First-principles data

Calculations on AgInTe2 in #160 with hybrid DFT (HSE06) yield a computed E_g (with SOC) of 0.00 eV. Experimentally, AgInTe2 (I-42d) has a band gap of 1.0 eV (approximate).
Calculations on VNi5Ir6 in #71 with DFT (r2SCAN) yield a computed E_g (with SOC) of 0.00 eV.
With hybrid DFT (HSE06), we obtain for a random alloy of Al1.792Ga0.208O3 in #12 a computed E_g (with SOC) of 6.19 eV, a computed minimum vertical gap between the valence and conduction bands of 6.46 eV and a computed bowing constant of the band gap of 1.46 eV.
Calculations on BiGa32Al15O72 in #143 with hybrid DFT (HSE06) yield a computed E_g (with SOC) of 3.47 eV.
With r²SCANh, we obtain for PbMg28Cd2ZnO32 in #139 a computed E_g (with SOC) of 3.36 eV, a ρ of 4.45 g/cm³ and a formation energy ΔE_cp relative to the most competing phases of 93 meV/atom.
With DFT (r2SCAN), we obtain for Ni3IrZn in #14 a computed E_g (with SOC) of 0.00 eV.
Calculations on Tl2PuTeSe4 in #10 with r²SCAN+rVV10 yield a computed E_g (with SOC) of 0.00 eV.
Calculations on a random alloy of GeSeS in #43 with hybrid DFT (HSE06) yield a computed E_g (with SOC) of 2.77 eV.
Calculations on a random alloy of Zn0.756Mg0.244Se in #216 with hybrid DFT (HSE06) yield a computed E_g (with SOC) of 2.59 eV and a computed bowing constant of the band gap of 0.31 eV.
With DFT (r2SCAN), we obtain for HfCo5 in #65 a computed E_g (with SOC) of 0.00 eV.
With DFT (r2SCAN), we obtain for Sc6IrCu5 in #65 a computed E_g (with SOC) of 0.00 eV.
With DFT (r2SCAN), we obtain for Hf2CSb in #194 a computed E_g (with SOC) of 0.00 eV.
Calculations on a random alloy of Ga0.073B0.927As in #216 with hybrid DFT (HSE06) yield a computed E_g (with SOC) of 1.67 eV, a computed bowing constant of the band gap of 1.42 eV and an E_g bowing b including spin-orbit effects of 1.51 eV.
Calculations on TaW6Mo5 in Immm with DFT (r2SCAN) yield a computed E_g (with SOC) of 0.00 eV.
Calculations on WFeRhPt in #119 with DFT (r2SCAN) yield a computed E_g (with SOC) of 0.00 eV.